{"compound": "Rb3TlNp2Se6", "space_group": "C2/m", "method": "r²SCAN+rVV10", "Tl-site V_zz [×10²¹ V/m²]": 10.8, "η of the EFG at Tl": 0.42}
{"compound": "VOF3", "space_group": "P21/c", "method": "r²SCAN+rVV10", "V-site V_zz [×10²¹ V/m²]": 5.80, "η of the EFG at V": 0.50, "V NQCC (absolute value) [MHz]": 7.29, "highest nuclear quadrupole resonance frequency of vanadium [MHz]": 1.52, "O-site V_zz [×10²¹ V/m²]": -1.80, "η of the EFG at O": 0.70}
{"compound": "TlZnCrF6", "space_group": "P312", "method": "r²SCAN+U", "Cr-site V_zz [×10²¹ V/m²]": 0.55, "η of the EFG at Cr": 0.00, "Cr NQCC (absolute value) [MHz]": 2.01, "highest nuclear quadrupole resonance frequency of chromium [MHz]": 1.00, "F-site V_zz [×10²¹ V/m²]": -6.97, "η of the EFG at F": 0.90}
{"compound": "CoF2", "space_group": "P42/mnm", "method": "r²SCAN+U", "Co-site V_zz [×10²¹ V/m²]": -9.84, "η of the EFG at Co": 0.05, "Co NQCC (absolute value) [MHz]": 100, "highest nuclear quadrupole resonance frequency of cobalt [MHz]": 21.4, "F-site V_zz [×10²¹ V/m²]": -7.06, "η of the EFG at F": 0.51}
{"compound": "Gd2IrAl4Ge2", "space_group": "I4/mmm", "method": "r²SCAN", "Gd-site V_zz [×10²¹ V/m²]": 1.44, "η of the EFG at Gd": 0.31, "Gd NQCC (absolute value) [MHz]": 44.3, "highest nuclear quadrupole resonance frequency of gadolinium [MHz]": 22.5, "Al-site V_zz [×10²¹ V/m²]": 4.45, "η of the EFG at Al": 0.90}
{"compound": "Ba2ScBi2", "space_group": "Ibam", "method": "r²SCAN+rVV10", "Ba-site V_zz [×10²¹ V/m²]": 2.66, "η of the EFG at Ba": 0.63, "Ba NQCC (absolute value) [MHz]": 15.2, "highest nuclear quadrupole resonance frequency of barium [MHz]": 8.08, "Sc-site V_zz [×10²¹ V/m²]": -2.73, "η of the EFG at Sc": 0.30}
{"compound": "ordered YPt2In0.5Ga1.5", "space_group": "P-4m2", "method": "r²SCAN", "Y-site V_zz [×10²¹ V/m²]": 5.34, "η of the EFG at Y": 0.05, "In-site V_zz [×10²¹ V/m²]": -9.34, "η of the EFG at In": 0.00, "In NQCC (absolute value) [MHz]": 174, "highest nuclear quadrupole resonance frequency of indium [MHz]": 29.0}
{"compound": "ordered In0.5Ga0.5", "space_group": "C2/m", "method": "r²SCAN", "In-site V_zz [×10²¹ V/m²]": -3.69, "η of the EFG at In": 0.76, "In NQCC (absolute value) [MHz]": 68.9, "highest nuclear quadrupole resonance frequency of indium [MHz]": 10.9, "Ga-site V_zz [×10²¹ V/m²]": -5.60, "η of the EFG at Ga": 0.06}
{"compound": "CsNaPtBr6", "space_group": "P312", "method": "r²SCAN+rVV10", "Cs-site V_zz [×10²¹ V/m²]": -5.55, "η of the EFG at Cs": 0.00, "Cs NQCC (absolute value) [MHz]": 0.461, "highest nuclear quadrupole resonance frequency of cesium [MHz]": 0.099, "Na-site V_zz [×10²¹ V/m²]": 0.45, "η of the EFG at Na": 0.00}
{"compound": "BaCu2Ge2", "space_group": "I4/mmm", "method": "r²SCAN", "Ba-site V_zz [×10²¹ V/m²]": 0.79, "η of the EFG at Ba": 0.00, "Ba NQCC (absolute value) [MHz]": 4.49, "highest nuclear quadrupole resonance frequency of barium [MHz]": 2.25, "Cu-site V_zz [×10²¹ V/m²]": 0.20, "η of the EFG at Cu": 0.00}
{"compound": "EuFe2Al8", "space_group": "Pbam", "method": "r²SCAN", "Eu-site V_zz [×10²¹ V/m²]": -8.23, "η of the EFG at Eu": 0.42, "Eu NQCC (absolute value) [MHz]": 180, "highest nuclear quadrupole resonance frequency of europium [MHz]": 52.2}
{"compound": "YScNb2Ge2", "space_group": "P4mm", "method": "r²SCAN", "Nb-site V_zz [×10²¹ V/m²]": 1.44, "η of the EFG at Nb": 0.27, "Nb NQCC (absolute value) [MHz]": 11.1, "highest nuclear quadrupole resonance frequency of niobium [MHz]": 1.84}